First-principles data

- tetragonal GdIr₄B₄ [P4₂/n, No. 86]: DFT-r2SCAN (remark: the magnetic order is undecided) maximum atomic magnetic moment μ_max 7.01 μB, saturation magnetisation μ_0M_s 0.00 T, absolute spin polarisation at the Fermi level 0.0 %, E(lowest non-FM order) − E(FM) -3 meV per magnetic atom
- hexagonal AcAu₂ [P6/mmm, No. 191]: DFT-PBE cell volume per atom 26.7 Å³/atom
- orthorhombic CeIrSb [Pnma, No. 62]: DFT-r2SCAN maximum atomic magnetic moment μ_max 0.80 μB, saturation magnetisation μ_0M_s 0.00 T, absolute spin polarisation at the Fermi level 0.0 %, E(lowest non-FM order) − E(FM) -6 meV per magnetic atom
- tetragonal GaAl₂N₃ [I4/mmm, No. 139], +3% uniaxial strain along [100]: PET-OMat-S (machine-learned potential) cell volume per atom 9.0 Å³/atom
- tetragonal K₂MgH₂F₂ [I4/mmm, No. 139]: DFT-HSE06 calculated energy band gap 6.00 eV
- tetragonal Ta₄N₅ [I4/m, No. 87]: PBEsol, Reuss's bound at 300 K Reuss-averaged bulk modulus at 300 K (PBEsol) 301.5 GPa
- inverse perovskite Lu₃InN: DFT-PBE net magnetic moment μ 0.00 μB per atom
- zincblende BeS [F4̄3m, No. 216], at 6 GPa: r2SCAN+D3(BJ) calculated energy band gap 3.44 eV [experimental value: BeS (F-43m) at ambient pressure: band gap 5.5 eV]
- tetragonal GaPCl₈ [P4̄m2, No. 115]: r2SCAN+D4 net magnetic moment μ 0.00 μB per atom
- tetragonal LaPd₂Zn₂ [I4/mmm, No. 139]: DFT-r2SCAN cell volume per atom 19.4 Å³/atom
- monoclinic Na₂LiFeF₆ [P2₁/c, No. 14]: r2SCAN+U crystal density 3.33 g/cc
- monoclinic Sn₂P₂IBr [Cm, No. 8]: DFT-PBEsol ΔEf -0.14 eV per atom
- 1T-PdTe₂: DFT-r2SCAN crystal density 7.99 g/cc, energy above the lowest-energy combination of other phases -54 meV/atom, cohesive energy 3.21 eV per atom, DOS at the Fermi level 0.47 per eV per atom [experimental value: density 8.3 g/cm³ (Cd(OH)2 (C6) type, single crystal, X-ray density)]
- 10^18.8 cm⁻³ Na-doped SnS from growth at 700 °C and anion share 1: VASP (PBEsol with hybrid band edges) base-10 logarithm of the hole concentration per cm³ 19.88, log₁₀ of the charge carried by compensating defects in e per cm³ 14.68, log10 of the solubility limit in cm⁻³ 20.55, supersaturation (μ − μ_sat) -0.539 eV
- rhombohedral ScGaO₃ [R3c, No. 161]: DFT-r2SCAN cell volume per atom 10.6 Å³/atom
- Na2SrHgSb2 [P21/m]: r2SCAN+rVV10 ΔEf -0.70 eV per atom